orthorhombic Ti5Mo2C3N4 (#44) by PET-OMAD-S (machine-learned potential) => volume of the conventional unit cell (28 atoms) 270.1 Å³
monoclinic Zr6C5 (#12) by r²SCAN => unit cell volume 315.5 Å³, number of atoms in the cell 22
Ti2CuB2 (Cmmm) by SOGGA => cell volume V (Z = 2) 105.3 Å³
trigonal Ac3Ni2AlO9 (#164) by r2SCAN+U => unit cell volume 176.8 Å³, number of atoms in the cell 15